We ran MS-PBEl on Ba3IrO5 [Immm, no. 71] (remark: doubtful: it includes the strain energy of another functional's geometry) and found that its enthalpy of formation is -1.98 eV atom⁻¹.

We ran PBEsol on Ga7As5Sb2 [R3m, no. 160] and found that its enthalpy of formation is -0.23 eV atom⁻¹.

We ran PBEsol on ScNaNbVO7 [P1, no. 1] and found that its enthalpy of formation is -2.78 eV atom⁻¹.

When Co9H5 [I4/mmm, no. 139] is calculated with r2SCAN, the enthalpy of formation is 0.10 eV atom⁻¹.